Simulation summary

According to r²SCAN, Ni$_{4}$Ca$_{2}$Ge$_{3}$Si (space group #115) has an avg. Bader charge (Ca) of 1.39 e, an avg. Bader charge (Ni) of -0.48 e, an avg. Bader charge (Ge) of -0.31 e and an avg. Bader charge (Si) of 0.05 e.

At the r²SCAN level, dimagnesium germanide (space group #129) shows an ε″ (interband, 0.5 eV) of 3.6, an ε″ (interband, 0.75 eV) of 2.2, an ε″ (interband, 1 eV) of 1.5, an ε″ (interband, 1.25 eV) of 2.7, an ε″ (interband, 1.5 eV) of 4.8 and an ε″ (interband, 2 eV) of 23.